Calculated properties

[r2SCAN+SOC] GaCo2Ge (Fm-3m): net moment = 1.45 μB/formula unit
[DFT-r2SCAN] RuTiO4 (Cmmm) (remark: other calculations of this phase find no net moment): net moment = 1.99 μB/formula unit
[r2SCAN+rVV10] AuCsGeSe3 (C2/m): net moment = 0.00 μB/formula unit
[SOGGA11] VGeO4 (Cmmm) (remark: other calculations of this phase find no net moment): net moment = 0.92 μB/formula unit
[r2SCANh] Zn8Ga16Ge7N32Po (I-42m): net moment = 0.00 μB/formula unit
[HSE12] GaMn2W (Fm-3m): net moment = 5.72 μB/formula unit
[revM06] NdSCl (P4/nmm) (remark: another spin order may be lower): net moment = 3.0 μB/formula unit
[r2SCAN+U] Cr2O7P (P1): net moment = 3.0 μB/formula unit
[r2SCAN+rVV10] Ga4GeN5 (I-4): net moment = 0.00 μB/formula unit
[r2SCAN+rVV10] ZrRuH3 (Cmcm): net moment = 0.00 μB/formula unit
[DFT (LDA)] Co2ZrCa (P4/mmm): net moment = 0.00 μB/formula unit
[r2SCAN+U] double perovskite NbCoSr2O6 (Fm-3m): net moment = 0.00 μB/formula unit